Simulation summary

With r²SCAN, we obtain for orthorhombic WCa2O5 (space group Pnma) a distance between the nearest tungsten and oxygen atoms of 1.84 Å and a distance between the nearest calcium and oxygen atoms of 2.27 Å.
With r²SCAN, we obtain for Ti2P (space group P-62m) an average QTAIM charge of Ti of 1.08 e and an average QTAIM charge of P of -2.16 e.
With r2SCAN+rVV10, we obtain for tetragonal C16H40CuN14 (space group I4/m) an EFG tensor eigenvalue V_zz for Cu of -2.41 ×10²¹ V/m², a Cu quadrupolar asymmetry parameter η_Q of 0.00, a magnitude of e²qQ/h at the Cu site of 12.8 MHz and a maximum copper nuclear quadrupole resonance (NQR) frequency of 6.42 MHz.
Calculations on monoclinic Au2Ag5Te4 (space group C2/m) with r2SCAN+rVV10 yield an ε_1 at 633 nm of 12 and an imaginary part of the dielectric constant at a wavelength of 633 nm of 6.2.
Calculations on Mg3PtGa3 (space group C2/m) with r²SCAN yield a bare plasma frequency ω_pl of 5.02 eV, an RMS Fermi velocity of 8.22 ×10⁵ m/s, a ρ_0 × λ of 17.4 ×10⁻¹⁶ Ω m², a min. plasma freq. of 3.70 eV, a largest principal plasma frequency of 6.27 eV and a ρ × λ (best axis) of 12.2 ×10⁻¹⁶ Ω m².
With r2SCAN+rVV10, we obtain for tetragonal Ga2S3 (space group I4_1md) a C11 of 87.5 GPa, a C12 of 14.8 GPa, a C13 of 13.8 GPa, a C33 of 58.9 GPa, a C44 of 24.7 GPa and a C66 of 8.7 GPa.
Calculations on CsBa2UO5 (space group Immm) with HSE06 yield a computed band-gap energy of 3.42 eV.
Calculations on tetragonal NbTlFr2O4 (space group I-4) with r²SCAN yield an EFG tensor eigenvalue V_zz for Tl of 18.1 ×10²¹ V/m², a Tl quadrupolar asymmetry parameter η_Q of 0.00, an EFG tensor eigenvalue V_zz for Nb of 0.98 ×10²¹ V/m², a Nb quadrupolar asymmetry parameter η_Q of 0.00, a magnitude of e²qQ/h at the Nb site of 7.62 MHz and a maximum niobium nuclear quadrupole resonance (NQR) frequency of 1.27 MHz.